Simulation summary

r2SCAN shifted to the HSE06 gap run on HgZnS2 (Pmn21) finished: theoretical onset above band gap = 0.11 eV, onset of direct absorption at 10 per μm = 2.95 eV, direct absorption at 589 nm = 5.1 per μm, efficiency of an ideal solar cell 0.5 μm thick by direct absorption = 27.9 %
r2SCAN+rVV10 run on Rb2TaSeCl5 (I4mm, No. 107) finished: energy above hull = 0.0 meV/atom, cohesive energy = 4.02 eV/atom, density = 4.00 g/cm³, formation energy with spin-orbit coupling = -1.876 eV/atom
Boltzmann equation in r2SCAN+rVV10 run on AgZnGaSe3 (Cm, No. 8) finished: share of the lattice thermal conductivity that is tunnelling between modes in r2SCAN with dispersion forces at 300 K = 5.62 %, ratio of the best direction's lattice thermal conductivity to the worst's at 300 K by the Boltzmann equation in r2SCAN = 1.59, lattice thermal conductivity in its worst direction at 300 K by the Boltzmann equation in r2SCAN = 1.47 W/(m K), mean width of the phonons, as a share of their frequency, in r2SCAN with dispersion forces at 300 K = 3.4 %, mean lattice thermal conductivity at 300 K by the Boltzmann equation in r2SCAN = 1.84 W/(m K)
CHGNet 0.3.0 (machine-learned potential) run on Ba2LaIrO6 (C2/m, No. 12), +1% biaxial strain parallel to (001), zero out-of-plane strain finished: energy relative to the unstrained cell = 1.732 meV/atom, mean in-plane stress, positive in tension = 1.998 GPa
r²SCAN run on Sc3As2S (P-3m1, No. 164) finished: volume = 19.6 Å³ per atom
r²SCAN run on CaLaFe2Ge4 (P1) finished: electrons per atom (filled shells, Ge 4s) = 1.5, band centre from the Fermi level (filled shells, Ge 4s) = -8.84 eV, electrons per atom (filled shells, Ge 4p) = 3.1, band centre from the Fermi level (filled shells, Ge 4p) = -3.00 eV
MACE-MPA-0 (machine-learned potential) run on CaMgAg4 (F-43m) finished: longitudinal speed of sound in a polycrystal = 3.641 km/s, transverse speed of sound in a polycrystal = 1.840 km/s, elastic Debye temperature = 221.5 K
PBEsol+DMFT run on TiPtTe4 (P2/m, No. 10) finished: largest lasting moment of a d shell in the paramagnet = 0.280 μB, largest instantaneous moment of a d shell = 1.549 μB, mass enhancement of the quasiparticles = 1.210